{"compound": "indium niobate", "space_group": "C2/m", "method": "r2SCAN", "electron effective mass mn* (density of states) [m_0]": 6.4, "effective density of states in the conduction band at room temperature [per cm³]": 4.1e+20, "E_CB2 − E_CB1 [eV]": 0.26, "effective hole mass [m_0]": 3.0, "valence-band density-of-states effective mass [m_0]": 5.9, "effective valence band density of states (300 K) [per cm³]": 3.6e+20}
{"compound": "Ag5 Au1 In2", "space_group": "Pbam", "method": "r2SCAN", "resistivity–mean free path product along the worst axis [×10⁻¹⁶ Ω m²]": 11.6}
{"compound": "Ba5As4", "space_group": "Cmce", "method": "r2SCAN+rVV10 shifted to the HSE06 gap", "calculated blueshift of the absorption onset from the bandgap [eV]": 0.41, "photon energy hν at the 10 per micron onset of direct absorption [eV]": 1.99, "α_dir(589 nm) [per μm]": 13, "theoretical maximum power conversion efficiency of a 0.5 μm thick solar cell from direct absorption [%]": 21.1}
{"compound": "Al2 N5 P1 Si2 Sr2", "space_group": "P1", "method": "HLE17", "calculated direct band gap [eV]": 3.375}
{"compound": "HgNiSe2", "space_group": "I212121", "method": "r2SCAN+rVV10", "max. atomic moment [Bohr magnetons]": 1.00, "net magnetization [T]": 0.00, "absolute spin polarisation at the Fermi level [%]": 0.00, "FM stabilisation energy against the most favourable competing order [meV per magnetic atom]": -54}
{"compound": "Hf5 Si3", "space_group": "I4/mcm", "method": "r2SCAN", "heat of formation [eV per atom]": -0.7, "observed": "Hf5 Si3 (P63/mcm): formation enthalpy = -133.5 kcal/mol (298 K)"}
{"compound": "NbNi3P3", "space_group": "Amm2", "method": "r2SCAN+rVV10", "heat of formation [eV per atom]": -0.7}
{"compound": "Ga1 Si3 Y3", "space_group": "Imm2", "method": "r2SCAN", "remark": "metallic, and in good metals electrons carry most of the heat", "electronic thermal conductivity from the Wiedemann–Franz law at room temperature [W/m-K]": 23, "B/G ratio": 1.34, "longitudinal acoustic velocity [km s⁻¹]": 6.22, "transverse speed of sound [km s⁻¹]": 3.80, "mean sound speed [km s⁻¹]": 4.20, "Debye temperature θD [K]": 453, "κph,min [W/m-K]": 1.0}
{"compound": "Ag1 Gd1 O1 Se1", "space_group": "P4bm", "method": "r2SCAN", "silver 4d occupation number per atom": 9.8, "occupied Ag 4d band center relative to the valence band maximum [eV]": -3.79, "gadolinium 5d occupation number per atom": 1.3, "occupied Gd 5d band center relative to the valence band maximum [eV]": -3.42, "gadolinium 4f occupation number per atom": 7.1, "occupied Gd 4f band center relative to the valence band maximum [eV]": -3.95}
{"compound": "Pt(100)/monolayer ZrSe3", "method": "r2SCAN+rVV10 with HSE06 band edges", "remark": "the sheet didn't stay whole; this method failed a lab check: a barrier's change between two contacts, against spectra", "n-type SBH [eV]": 0.247, "p-type SBH [eV]": 0.977}
{"compound": "thallium tantalum selenide", "space_group": "I-43m", "method": "r2SCAN + spin-orbit coupling", "hole-band spin splitting [meV]": 23, "valence-band spin-splitting strength αv [eV Å]": 0.50, "spin-orbit-induced spin splitting in the conduction band [meV]": 0.00}
{"compound": "grattarolaite (Fe3O3(PO4))", "space_group": "R3m", "method": "r2SCAN+U", "bulk modulus B [GPa]": 155}
{"compound": "TaB", "space_group": "Cmcm", "system": "-0.8% biaxial strain in the (001) plane", "method": "rSCAN", "calculated Eg [eV]": 0.0, "observed": "unstrained TaB (Cmcm): band gap = 0 eV (a metal, no gap)"}
{"compound": "Hf1 Mg1 Ta1", "space_group": "Cmme", "method": "r2SCAN", "D(EF) [per eV per atom]": 0.89}
{"compound": "Cu1 In1 N2 Zr4", "space_group": "P-6m2", "method": "r2SCAN", "R at λ = 450 nm [%]": 49, "R at λ = 550 nm [%]": 47, "R at λ = 633 nm [%]": 51, "R at λ = 650 nm [%]": 52}
{"compound": "Cd3 S1 Se2", "space_group": "Cc", "method": "r2SCAN+rVV10", "theoretical density [g/cc]": 5.36, "decomposition energy (negative if stable) [meV atom⁻¹]": 3, "cohesive energy [eV per atom]": 2.82}
{"compound": "F6 Ga1 In1 V1", "space_group": "P312", "method": "r2SCAN + spin-orbit coupling", "anisotropy constant K [MJ/m³]": 0.030, "MCA energy [meV per magnetic atom]": 0.028}
{"compound": "Cl6 Hg1 K1 Ru1", "space_group": "P312", "method": "r2SCAN+rVV10", "splitting between the top valence band and the next same-spin band [eV]": 0.06}
{"compound": "Ba1 Cu2 O2", "space_group": "I4_1/amd", "system": "Rh-for-Cu substitution, 1 in every 12 substituted", "method": "r2SCAN", "M_tot per cell [Bohr magnetons]": 2, "maximum site-projected spin moment [Bohr magnetons]": 1.141}
{"compound": "Bi1 Er1 Zr1", "space_group": "P4/nmm", "method": "MGGAC", "remark": "doubtful", "DOS near EF (about ±0.2 eV) [states/eV per atom]": 2.164}
{"compound": "cubic triuranium silicide", "method": "r2SCAN", "real part of the dielectric constant at a wavelength of 633 nm": -13, "Im(ε) at 633 nm": 33}
{"compound": "In1 Ir5 Sc4", "space_group": "P4/mmm", "method": "r2SCAN", "mean atoms-in-molecules (AIM) basin volume for Sc [Å^3]": 9.4, "mean atoms-in-molecules (AIM) basin volume for Ir [Å^3]": 22.9, "mean atoms-in-molecules (AIM) basin volume for In [Å^3]": 14.2}
{"compound": "B1 Co1 Ru2 Zr1", "space_group": "P4/mmm", "method": "r2SCAN", "bare intraband plasma frequency ħω_p [eV]": 3.26, "lowest principal unscreened plasma frequency [eV]": 3.20, "lowest volume plasmon energy Ep [eV]": 14.49, "solar-weighted absorptance of an optically thick sample [%]": 49, "visible light transmittance of a 10 nm film [%]": 19, "width of the energy range where the principal components of Re ε differ in sign [eV]": 0.00}
{"compound": "C1 Ge3 Si4", "space_group": "P3m1", "method": "HSE06", "calculated Eg [eV]": 0.0}